Simulation summary

Crystal; Symmetry; Functional; Result
Ag₁₆Cu₈P₇ReSe₃₂; P1; r2SCAN meta-GGA; "volume of the unit cell 1470 Å³; number of formula units Z 1"
MnPtCu₂ intermetallic; P4/mmm; DFT-LDA; cell volume (Z = 1) 49.81 Å³
ordered Cd₀.₅Hg₀.₅Te; P4̄m2; PET-MAD-S 1.6 (machine-learned potential); unit-cell volume (4 atoms) 141.5 Å³
radium zirconium oxide (RaZrO₃); Pm3̄m; r2SCAN meta-GGA; "volume of the unit cell 76.50 Å³; number of atoms in the cell 5; volume per atom 15.30 Å³"
Ca2Al3Se6; C2/m; SG4; unit cell volume (22 atoms) 495.7 Å³
AlAs₅Ga₇N₃; Cm; DFT (PBEsol); "volume of the unit cell (Z = 2) 574.3 Å³; volume per atom 17.95 Å³"
barium tin sulfide (BaSn₂S₅); Pccn; rVV10; "volume of the conventional unit cell (32 atoms) 835.5 Å³; volume per atom 26.11 Å³"
CuCdAlO3; P3m1; MACE-MPA-0 (machine-learned potential); "unit cell volume 65.57 Å³; number of formula units Z 1; volume per atom 10.93 Å³"
VW4Si3; I4/mcm; PET-OMat-S (machine-learned potential); volume of the conventional unit cell (32 atoms) 454.5 Å³
Sr₂HfZn intermetallic; P4/mmm; r2SCAN meta-GGA; "conventional cell volume 2310 Å³; number of formula units Z 16"
magnesium platinum silicide (Mg₂Pt₃Si); R3̄m; SevenNet-l3i5 (machine-learned potential); "conventional cell volume (hexagonal axes, Z = 3) 295.4 Å³; volume per atom 16.41 Å³"
Pd6TeSe5; R32; DFT (PBEsol); cell volume (hexagonal axes, Z = 3) 661.7 Å³
Ag7MnTiV7O8F32; P1; r2SCAN meta-GGA; "unit-cell volume (Z = 1) 726.3 Å³; volume per atom 12.97 Å³"
strontium zirconium fluoride (SrZrF₆); P4₂/m; r2SCAN meta-GGA; "conventional cell volume (16 atoms) 221.1 Å³; volume per atom 13.82 Å³"
CdGe₃Te₄; R3m; r2SCAN meta-GGA; "conventional cell volume (hexagonal axes) 676.8 Å³; number of atoms in the cell 24"
Ga₇N₄P₂Sb; R3m; r2SCAN meta-GGA; volume of the unit cell (hexagonal axes, Z = 3) 681.5 Å³
samarium cobalt germanide (SmCoGe); P4/nmm; PET-OMat-S (machine-learned potential); cell volume (Z = 2) 115.6 Å³
A15 GaV₃; -; RPBE; volume of the conventional unit cell (Z = 2) 112.3 Å³
Eu4Cl5F3; P-43m; SevenNet-l3i5 (machine-learned potential); volume of the conventional unit cell (Z = 1) 289.8 Å³
barium scandium bismuth oxide (Ba₂ScBiO₆); Fm3̄m; MACE-MPA-0 (machine-learned potential); "cell volume 611.5 Å³; number of atoms in the cell 40"
ordered Si₀.₂₅Ge₀.₇₅C; P4̄3m; AM05; "unit cell volume 91.87 Å³; number of atoms in the cell 8"
Ta₃Rh intermetallic; Pm3̄n; DFT (PBEsol); "conventional cell volume 133.2 Å³; number of atoms in the cell 8"
La2BiAlO6; P4/mmm; r2SCAN meta-GGA; "volume of the unit cell 140.9 Å³; number of formula units Z 1"
InGa₄ intermetallic; Imma; r2SCAN meta-GGA; "volume of the conventional unit cell 399.2 Å³; number of formula units Z 4"
tin silicide (SnSi₇); Pmm2; r2SCAN meta-GGA; "conventional cell volume 173.3 Å³; number of formula units Z 1"
MgCd7Ga; Fmm2; SevenNet-l3i5 (machine-learned potential); "unit cell volume (36 atoms) 801.5 Å³; volume per atom 22.26 Å³"
ordered ZrS₁.₅Se₀.₅; P3m1; rev-vdW-DF2; conventional cell volume (6 atoms) 140.5 Å³
Sc2W3N6; Cm; r2SCAN meta-GGA; "volume of the conventional unit cell 240.0 Å³; number of formula units Z 2"
scandium sulfide (Sc₄S₃); Cmmm; r2SCAN meta-GGA; unit-cell volume (14 atoms) 269.4 Å³
BiNaO₈SW; I4̄; r2SCAN meta-GGA; "cell volume 303.8 Å³; number of atoms in the cell 24"
SnSiGe2; P-4m2; DFT (PBEsol); "conventional cell volume 98.60 Å³; number of formula units Z 1"
ordered Hf₀.₅Zr₀.₅In; Cmmm; r2SCAN meta-GGA; "volume of the unit cell (8 atoms) 173.0 Å³; volume per atom 21.63 Å³"